DFT results

1. NiCoP2O7 (space group C2): r²SCAN+U and HSE06 stiffness matrix element C44 98.9 GPa, stiffness matrix element C55 72.3 GPa, stiffness matrix element C66 27.2 GPa, stiffness matrix element C15 14.5 GPa, stiffness matrix element C25 22.7 GPa, stiffness matrix element C35 15.7 GPa
2. Zr2SnSSe5 (space group P3m1): r²SCAN+D3(BJ) hole effective mass (harmonic mean over directions) 0.315 m_0
3. NaAgPbSnCl6 (space group R3): N12-SX electron effective mass 1.00 m_0
4. Lu2CuO4 (space group I4/mmm), on the lattice of Gd2CuO4: N12 near-Fermi-level density of states (DOS, window half-width ≈ 0.2 eV) 0.103 states/eV per atom
5. La3Cu2Ge3 (space group Cmcm): DFT (r2SCAN) bare Drude plasma energy 1.95 eV, unscreened plasma energy (minimum over polarisation directions) 1.38 eV, lowest plasmon energy 13.39 eV, solar absorptance at zero transmittance 52 %, luminous transmittance T_lum for a 10 nm thin film 29 %, width of the energy range where the principal components of Re ε differ in sign 0.00 eV
6. Y2Au2In (space group P4/mbm): DFT (r2SCAN) (remark: metallic, and in good metals electrons carry most of the heat) electronic thermal conductivity LσT at 300 K (Wiedemann–Franz) 17 W/(m·K), ratio of bulk to shear moduli (K/G) 2.51, speed of sound (longitudinal) 3.75 km/s, shear sound velocity 1.91 km/s, vm 2.14 km/s, θD 223 K, κL,min 0.51 W/(m·K)
7. Sb2Se2Te (space group R3m), ε_[1-100] = +2.4%, uniaxial: rVV10 lowest zone-centre optic mode frequency (negative when imaginary) 39.77 cm-1
8. Ba3ZnSb2O9 (space group P-3m1), absolute temperature 300 K: DFT (r2SCAN) frequency below which phonons contribute 50% of κL in 100 nm grains 80 cm-1, frequency below which phonons contribute 90% of κL in 100 nm grains 244 cm-1
9. NaHg2O2I (space group P6222), at 300 K: DFT (r2SCAN) lattice contribution to the thermal conductivity 2.5 W/(m·K), κ_lat without phonon-isotope scattering 2.5 W/(m·K), phonon thermal conductivity for a grain size of 100 nm 2.0 W/(m·K), phononic thermal diffusivity 1.5 mm²/s, ρc_v 1.69 MJ/(m³ K), anharmonic linewidth/frequency (heat-capacity-weighted, %) 4.1
10. ZnInAsTe (space group R3m): hybrid DFT (HSE06) a-axis length 4.332 Å, unit cell dimension c 21.27 Å, ρ 5.516 g cm⁻³, mean nearest-neighbour (NN) spacing 2.554 Å, minimum interatomic distance 2.453 Å
11. VWMo2Si8 (space group Pmmm): DFT (PBEsol) mean atomic volume 13.1 Å³ per atom
12. Cs2LiTlCl6 (space group Fm-3m), +1.5% equibiaxial strain in (001): DFT (r2SCAN) mean atomic volume 28.9 Å³ per atom
13. Sc2ZnB2 (space group Cmmm): DFT (r2SCAN) Zn quadrupolar coupling magnitude 4.11 MHz, highest pure quadrupole resonance frequency of zinc 1.23 MHz, Vzz(B) 0.81 ×10²¹ V/m², EFG asymmetry parameter η at the B site 0.86, B quadrupolar coupling magnitude 0.795 MHz, highest pure quadrupole resonance frequency of boron 0.443 MHz
14. LaEu2Rh (space group Cmcm), 151Eu Mössbauer spectrum: DFT (r2SCAN) δ(Eu) relative to EuF3 -4.7 mm/s, Eu Mössbauer quadrupole coupling constant e²qQ 7.54 mm/s, Vzz(Eu) 6.00 ×10²¹ V/m², EFG asymmetry parameter η at the Eu site 0.24
15. Fe3IrN (space group Pm-3m): DFT (PBEsol) lowest zone-centre optic mode frequency (negative when imaginary) 111.2 cm-1
16. GeBi2Se4 (space group R3m): DFT (LDA) Voigt–Reuss–Hill shear modulus 15.72 GPa, Young's modulus (Voigt–Reuss–Hill average) 41.67 GPa, elastic stiffness c11 82.33 GPa, elastic stiffness c12 30.28 GPa, elastic stiffness c13 23.00 GPa, elastic stiffness c33 51.79 GPa